Simulation summary

| compound | space group | functional | result |
|---|---|---|---|
| Co(VO)2(PO4)2·4H2O | P-1 | r²SCAN+U | electrons per atom (filled shells, Co 3d) 7.1; band centre from the valence band top (filled shells, Co 3d) -2.77 eV; electrons per atom (filled shells, V 3d) 3.0; band centre from the valence band top (filled shells, V 3d) -3.43 eV; electrons per atom (filled shells, H 1s) 0.4; band centre from the valence band top (filled shells, H 1s) -8.19 eV |
| Ca4ScTa3N8 | R-3m | r2SCAN | plasma frequency 4.25 eV; rms Fermi velocity 6.79 ×10⁵ m/s; resistivity times mean free path 18.8 ×10⁻¹⁶ Ω m²; lowest plasma frequency 3.84 eV; highest plasma frequency 4.45 eV; resistivity times mean free path along best axis 17.8 ×10⁻¹⁶ Ω m² |